Computed values

2H-YCuO2 (space group P63/mmc) / r²SCAN / cell volume (8 atoms) 122.5 Å³
monoclinic Ag2PtRh2Pd (space group C2/m) / r²SCAN / unit cell volume (24 atoms) 366.2 Å³ / volume per atom 15.26 Å³
hexagonal Zr4SbC2As (space group P-6m2) / AM05 / volume of the unit cell (Z = 1) 133.5 Å³
CaFe2Ge2O8 (space group P-3) / PBE+U / cell volume V 196.3 Å³ / number of formula units Z 1
rhombohedral V6Mg6LiO13 (space group R-3) / r²SCAN / unit cell volume (hexagonal axes, Z = 3) 736.3 Å³
tetragonal ZrSc2Mg (space group P4/mmm) / vdW-DF3-opt2 / volume of the unit cell 91.95 Å³ / number of formula units Z 1
half-Heusler FeTaSb / r2SCAN+rVV10 / volume of the conventional unit cell 206.0 Å³ / number of atoms in the cell 12 / volume per atom 17.17 Å³
monoclinic ordered WSe0.25Te1.75 (space group Pm) / PBE+D3(BJ) / volume of the conventional unit cell (12 atoms) 290.3 Å³ / volume per atom 24.19 Å³